Simulation summary

crystal; functional; cell volume per atom [Å³ per atom]
Ruddlesden-Popper Sr3Mn2O7; PBE+U; 13